Compound, Space group, Theory, Remark, Magnetic moment [μB per formula unit]
CrNbO4, Cmmm, HSE06, other calculations of this phase find no net moment, 3.0
monoclinic In2V2O7, C2/m, r²SCAN+U, the magnetic order is undecided, 2.00
cubic Zr4Fe7Ge6, Im-3m, TM, doubtful; other calculations of this phase find no net moment, 4.69
rhombohedral BiInSe3, R3m, r²SCAN+rVV10, -, 0.00
tetragonal Mg2Co2Ge, P4/mbm, PBEsol, doubtful, 0.23
CsMnCl4, C2/m, r²SCAN+U+rVV10, -, 0.00
orthorhombic YPd2Si, Pnma, PBE, -, 0.00
Zr3GeO8, I-42m, PBE, -, 0.00